Ba2SrCa3Mg6 (C2/m) by r²SCAN => unit-cell volume (24 atoms) 853.5 Å³
Mg4ZnSe5 (R3m) by GGA-PBEsol => unit-cell volume (hexagonal axes) 761.1 Å³, number of formula units Z 3
Cs3AuSe (Cmcm) by GGA-PBE => unit-cell volume (20 atoms) 1079 Å³
Cu4SnSb (R-3m) by GGA-PBEsol => cell volume V (hexagonal axes) 296.3 Å³, number of formula units Z 3